Calculated properties

| crystal | space group | theory | remark | result |
|---|---|---|---|---|
| bismuth chromium chloride BiCrCl6 | No. 5 | DD-RSH-CAM | other calculations of this phase find no net moment | total spin moment 3.00 μB per formula unit |
| MnNiAgGe | F-43m | GGA-PBE | another spin order may be lower | net magnetic moment 4.11 μB/formula unit |
| TaMo2C2 | Pnma | r²SCAN | - | net magnetic moment 0.00 μB per formula unit |
| A-site-ordered perovskite Co2LaBaO6 | No. 123 | r²SCAN | - | magnetic moment 4.72 μB per formula unit |
| beryllium tungsten oxide BeWO3 | No. 14 | r²SCAN | - | magnetic moment 0.00 μB/formula unit |
| Fe2TiO5 | Cmcm | GGA-PBE | not the ground state | magnetic moment 9.95 μB per formula unit |
| O3-cobalt dioxide | - | r²SCAN+D3(BJ) | other calculations of this phase find no net moment | magnetic moment per formula unit 1.00 μB |
| intermetallic Gd2Co2Al | No. 71 | r²SCAN | - | magnetic moment per formula unit 13.0 μB |
| copper(II) tantalate | No. 71 | r²SCAN | - | total magnetic moment 0.00 μB/formula unit |
| ZrV3O8 | P-4m2 | GGA-PBEsol | another spin order may be lower | magnetic moment 2.98 μB per formula unit |
| perovskite rubidium manganese fluoride | No. 221 | r²SCAN0 | - | total spin moment 0.00 μB/formula unit |
| MnOHCl | No. 186 | r²SCAN+U+rVV10 | - | total magnetic moment 0.00 μB/formula unit |
| lithium uranium oxide Li2UO3 | No. 12 | r²SCAN | another spin order may be lower | total spin moment 2.00 μB/formula unit |
| intermetallic Fe3Pd4Ni | No. 139 | GGA-PBEsol | another spin order may be lower | net magnetic moment 11.05 μB per formula unit |
| manganese selenide | No. 194 | GGA-PBEsol | - | total magnetic moment per formula unit 0.00 μB |
| silver selenide | No. 64 | r²SCAN | - | magnetic moment per formula unit 0.00 μB |
| intermetallic Ti2PtBe | No. 59 | r²SCAN | the magnetic order is undecided | magnetic moment 0.00 μB/formula unit |
| Li2TaNbRh2In2 | P-4m2 | HSEsol | - | total spin moment per formula unit 0.00 μB |
| potassium zinc tin antimonide K4Zn7Sn6Sb10 | No. 161 | HSE06 | - | net moment per formula unit 0.00 μB |
| lead calcium ruthenium oxide PbCaRu2O6 | No. 121 | GGA-PBE | another spin order may be lower | magnetic moment per formula unit 3.42 μB |
| ErFeC2 | Amm2 | GGA-PBEsol | doubtful; other calculations of this phase find no net moment | total spin moment 2.84 μB/formula unit |
| UAl2Si2 | P-3m1 | r²SCAN | - | magnetic moment per formula unit 2.88 μB |
| Hf9B2C8 | No. 166 | r²SCAN | - | net magnetic moment 0.00 μB/formula unit |
| GeVTe4 | Cmc21 | r²SCAN+rVV10 | - | total magnetic moment 0.00 μB/formula unit |
| CaSeO2 | No. 1 | optB86b-vdW | - | magnetic moment 0.00 μB per formula unit |
| cesium aluminum molybdate | No. 164 | r²SCAN+U | - | total spin moment 0.00 μB/formula unit |
| MoPt2-type Pt2V | - | r²SCAN+D3 | in its own antiferromagnetic order | M_tot per f.u. 0.00 μ_B |
| intermetallic Mn3Fe2 | No. 166 | r²SCAN | - | total spin moment per formula unit 0.00 μB |
| cadmium hafnate | No. 148 | HSE06 | - | magnetic moment 0.00 μB/formula unit |
| intermetallic Li3Pd4Sn11 | No. 38 | r²SCAN | - | magnetic moment per formula unit 0.00 μB |
| Ca2Cu2HfS5 | C2/m | r²SCAN | - | total spin moment 0.00 μB/formula unit |
| hafnium thallium carbide Hf6Tl3C4 | No. 187 | r²SCAN | - | net magnetic moment 0.00 μB/formula unit |